Computed values

r2SCAN+U predicts that ZnNiGeO4 [Cmcm] has an energy separation to the next valence band of the same spin of 0.10 eV.